First-principles data

Q: What does r2SCAN with HSE06's shift give for amorphous Si68B16P16 oxide (remark: a learned potential made the glass)?
A: The computed E_Tauc is 7.88 eV and the refractive index at a wavelength of 633 nm is 1.471.

Q: What does r2SCAN with HSE06's shift give for a-Si₀.₆₃Y₀.₃₇O₁.₁₆₇N₀.₄₃₂ (remark: a learned potential made the glass)?
A: The computed E_Tauc is 4.93 eV and the refractive index at a wavelength of 633 nm is 1.838.

Task: estimate the r2SCAN with HSE06's shift result for amorphous 60.2HfO₂-32.3SiO₂-7.5Al₂O₃ (mol%) (remark: a learned potential made the glass).
Answer: computed E_Tauc 5.569 eV and refractive index at a wavelength of 633 nm 1.854

Task: estimate the r2SCAN with HSE06's shift result for a-As₁₇Ge₆Se₅₆Te₂₁ (remark: a learned potential made the glass; this method failed a lab check: Tauc gap, between like materials).
Answer: computed E_Tauc 1.219 eV

Task: estimate the r2SCAN with HSE06's shift result for amorphous 60TiO₂-25SiO₂-15ZrO₂ (mol%) (remark: a learned potential made the glass).
Answer: computed E_Tauc 4.28 eV and refractive index at a wavelength of 633 nm 2.104

Q: What does r2SCAN with HSE06's shift give for amorphous 72.6SiO₂-24.2Al₂O₃-3.2B₂O₃ (mol%) (remark: a learned potential made the glass)?
A: The computed E_Tauc is 6.397 eV and the refractive index at a wavelength of 633 nm is 1.510.

Q: What does r2SCAN with HSE06's shift give for amorphous 43.9Ta₂O₅-31.6Al₂O₃-24.6TiO₂ (mol%) (remark: a learned potential made the glass)?
A: The computed E_Tauc is 4.56 eV and the refractive index at a wavelength of 633 nm is 2.000.

Task: estimate the r2SCAN with HSE06's shift result for amorphous 50.3ZnO-11.7In₂O₃-20.1SnO₂-17.9WO₃ (mol%) (remark: a learned potential made the glass).
Answer: computed E_Tauc 3.22 eV and refractive index at a wavelength of 633 nm 2.081

Task: estimate the r2SCAN with HSE06's shift result for amorphous Hf68Ta20Si12 oxide (remark: a learned potential made the glass).
Answer: computed E_Tauc 5.138 eV and refractive index at a wavelength of 633 nm 2.000

Q: What does r2SCAN with HSE06's shift give for amorphous 39.9In₂O₃-36.4SnO₂-23.8WO₃ (mol%) (remark: a learned potential made the glass)?
A: The computed E_Tauc is 3.13 eV and the refractive index at a wavelength of 633 nm is 2.097.

Task: estimate the r2SCAN with HSE06's shift result for a-Zr₀.₈₃La₀.₁₇O₁.₇₇₅N₀.₀₉₃ (remark: a learned potential made the glass).
Answer: computed E_Tauc 4.18 eV and refractive index at a wavelength of 633 nm 2.200

Task: estimate the r2SCAN with HSE06's shift result for a-Si₀.₆₉Ca₀.₂₂Al₀.₀₉O₀.₅₀₃N₀.₈₂₁ (remark: a learned potential made the glass).
Answer: computed E_Tauc 4.634 eV and refractive index at a wavelength of 633 nm 1.869

Q: What does r2SCAN with HSE06's shift give for a-Si₀.₇₅Al₀.₁₆B₀.₀₉O₀.₆₆₂N₀.₈₀₉ (remark: a learned potential made the glass)?
A: The computed E_Tauc is 4.987 eV and the refractive index at a wavelength of 633 nm is 1.793.

Q: What does r2SCAN with HSE06's shift give for a-Al₀.₅₆B₀.₄₄O₀.₈₉₆N₀.₄₀₃ (remark: a learned potential made the glass)?
A: The computed E_Tauc is 5.195 eV and the refractive index at a wavelength of 633 nm is 1.744.

Task: estimate the r2SCAN with HSE06's shift result for amorphous As47Te31Se22 (remark: a learned potential made the glass; this method failed a lab check: Tauc gap, between like materials).
Answer: computed E_Tauc 0.960 eV

Task: estimate the r2SCAN with HSE06's shift result for a-As₂₅Sb₂₅P₁₅Te₃₅ (remark: a learned potential made the glass; this method failed a lab check: Tauc gap, between like materials).
Answer: computed E_Tauc 0.559 eV